Simulation summary

Zr₂PtAl (Amm2, orthorhombic) / r²SCAN / permittivity at 633 nm (ε1) -3.6 / permittivity at 633 nm (ε2) 19
Ba₂RuIrGa₆ (Fm3̄m, cubic) / r²SCAN / permittivity at 633 nm (ε1) 13 / permittivity at 633 nm (ε2) 15
Pd₂Ag₃Au₂ (C2/m, monoclinic) / r²SCAN / permittivity at 633 nm (ε1) -7.4 / permittivity at 633 nm (ε2) 14
MgPd₈ (I4/mmm, tetragonal) / r²SCAN / permittivity at 633 nm (ε1) -14 / permittivity at 633 nm (ε2) 19
Ta₂MoTe₆ (C2/m, monoclinic) / r²SCAN+rVV10 / permittivity at 633 nm (ε1) 14 / permittivity at 633 nm (ε2) 8.9
In3Bi (P4/mmm) / r²SCAN+rVV10 / permittivity at 633 nm (ε1) -26 / permittivity at 633 nm (ε2) 17
Sr2ZrPd3Sb4 (P-4m2) / r²SCAN / permittivity at 633 nm (ε1) 5.3 / permittivity at 633 nm (ε2) 11
YRh₅As₂ (Immm, orthorhombic) / r²SCAN / permittivity at 633 nm (ε1) -2.4 / permittivity at 633 nm (ε2) 23